DFT results

According to r²SCAN+rVV10, RbEu2Br5 (I4/mcm) has a hull distance of 18 meV per atom, a cohesive energy per atom of 3.89 eV/atom and a mass density of 5.24 g cm⁻³. According to optB88-vdW, Se2TaTe2W (P-6m2, no. 187) has a lowest zone-center optical phonon frequency (negative if imaginary) of 17.69 1/cm. At the DFT (r2SCAN) level, YScSb (P4/nmm) shows a N(EF) of 0.63 per eV per atom. According to r²SCAN with HSE06 band edges, a C atom occupying an O lattice site in β-strontium orthosilicate (P2_1/c, no. 14) (Wyckoff position 4e at (0.35, 0.23, 0.82)) (remark: further charges may be stable) has a luminescence band width at 300 K for capture of a hole by the defect with charge -1 of 0.66 eV. At the r²SCAN+rVV10 level, Ba4HfS6 (R-3c, no. 167) shows an electron density-of-states effective mass of 5.5 m_e, a conduction-band effective DOS at 300 K of 3.2e+20 cm^-3, an energy difference between the first and second conduction bands of 0.18 eV, a hole effective mass mp* of 2.6 m_e, a density-of-states mass md* for holes of 4.2 m_e and an effective valence band density of states (300 K) of 2.2e+20 cm^-3. According to hybrid DFT (HSE06), SrPdAg4 (P-6m2) has a lowest zone-center optical phonon frequency (negative if imaginary) of 55.36 1/cm. According to PET-OMat-S (machine-learned potential), HfGaAs (P4/nmm) (remark: without LO-TO splitting) has a highest phonon wavenumber at q = 0 (without LO–TO splitting) of 204 1/cm. According to DFT (r2SCAN), Ca4SmO(BO3)3 (Cm) has a longitudinal e_max of 1.10 C/m², a largest longitudinal piezoelectric charge coefficient of 11.7 pC/N, a maximum shear piezoelectric coefficient d of 24.6 pC/N, a magnitude of the piezoelectric charge constant under hydrostatic pressure of 3.0 pC/N, an effective g33 along the optimum direction of 99.4 mV m/N and a maximum piezoelectric coupling k² for the thickness mode of 6.7 %. At the DFT (PBEsol) level, Cu3Au-type InNi3 (uniaxially strained by -2.4% along [001]) shows an average DOS within approximately ±0.2 eV of the Fermi level of 1.043 states/eV per atom, a Fermi-surface average of vF of 2.297 10⁵ m/s, a near-EF spin polarization of -44.86 %, a largest atomic spin magnetic moment of 0.259 μB, a strain energy of 2.505 meV per atom and a σ_uniaxial (tensile > 0) of -2.465 GPa. At the DFT (r2SCAN) level, MgO6Ti2Zn (R3, no. 146) shows a valence-band separation Ev1 − Ev2 of 0.00 eV. According to DFT (r2SCAN), 119Sn Mössbauer spectroscopy of CuO6SbSn (P4_2nm, no. 102) has a Sn isomer shift δ (vs. CaSnO3 or SnO2) of 0.07 mm/s, a quadrupole splitting (QS) at the Sn site of 0.51 mm/s, a Sn-site Vzz of 5.38 ×10²¹ V/m² and an asymmetry parameter of the electric field gradient at Sn of 0.98. At the DFT (r2SCAN) level, huntite-type neodymium gallium borate (absolute temperature 600 K) shows a lattice thermal conductivity (κl) along [100] of 2.7 W m⁻¹ K⁻¹, a LTC along the b-axis of 2.7 W m⁻¹ K⁻¹ and a phonon thermal conductivity parallel to c of 2.7 W m⁻¹ K⁻¹. According to DFT (r2SCAN), B4HfTi (P6/mmm, no. 191) has a free-carrier plasma energy without interband screening of 4.13 eV, a minimum unscreened plasma energy over polarizations of 3.73 eV, an energy of the lowest-lying plasmon of 22.78 eV, a percentage of solar radiation absorbed by an opaque slab of 43 %, a luminous transmittance T_lum for a 10 nm thin film of 21 % and a spectral width of the hyperbolic regime of 0.00 eV. According to r²SCAN+U, CrO8SbSc2 (Cmmm, no. 65) has a volume of 11 Å³ per atom. According to DFT (r2SCAN), SiTi2 (P6_3/mmc, no. 194) has a d ln μ/d ln V of the magnetic moment μ of 7.26 and a bulk modulus −V(∂P/∂V) of 147 GPa. At the r²SCAN+rVV10 level, In2Mg3Pd4 (R-3m, no. 166) shows a bulk modulus B0 of 102 GPa.